First-principles data

* Ag2NiAl3 in P3m1: GGA-PBEsol unit-cell volume (6 atoms) 90.50 Å³
* tetragonal Mo3Al4 in I4/mmm: GGA-PBEsol conventional cell volume 210.8 Å³, number of atoms in the cell 14, volume per atom 15.06 Å³
* LaAu5In in I-4m2: r2SCAN meta-GGA conventional cell volume (14 atoms) 287.8 Å³
* Ba3Lu2Zn5O11 in F-43m: r2SCAN meta-GGA volume of the conventional unit cell (Z = 8) 2434 Å³
* PdAl6 in P4/mmm: SevenNet-l3i5 (machine-learned potential) unit cell volume 119.1 Å³, number of formula units Z 1, volume per atom 17.02 Å³
* PbSnSe2 in Pmm2: PET-MAD-S 1.6 (machine-learned potential) cell volume V 115.6 Å³, number of formula units Z 1, volume per atom 28.91 Å³
* tetragonal NbCu2Pt in P4/mmm: TM unit cell volume 56.52 Å³, number of atoms in the cell 4, volume per atom 14.13 Å³
* orthorhombic ZrSb in Cmcm: GGA-PBEsol unit-cell volume 548.6 Å³, number of formula units Z 12, volume per atom 22.86 Å³
* Cu3VO4 in I-42m: r2SCAN meta-GGA cell volume 183.5 Å³, number of atoms in the cell 16
* rhombohedral Pt2Te3 in R-3m: rev-vdW-DF2 unit cell volume (hexagonal axes, Z = 6) 726.0 Å³
* monoclinic Al4Te2SeS in Pm: DFT-LDA unit-cell volume 210.1 Å³, number of atoms in the cell 8, volume per atom 26.26 Å³
* rhombohedral LuFe2O4 in R-3m: r2SCAN+D4 cell volume (hexagonal axes) 250.9 Å³, number of atoms in the cell 21
* tetragonal CaTiNb2O8 in I-4m2: MACE-MPA-0 (machine-learned potential) volume of the conventional unit cell 324.5 Å³, number of formula units Z 2
* LiReAl in P4/nmm: r2SCAN+rVV10 unit cell volume 90.60 Å³, number of atoms in the cell 6
* monoclinic Ni4Pd3Pt2 in C2/m: r2SCAN meta-GGA cell volume V 239.9 Å³, number of formula units Z 2, volume per atom 13.33 Å³
* orthorhombic BaMg2O3 in Immm: r2SCAN meta-GGA unit cell volume 158.7 Å³, number of atoms in the cell 12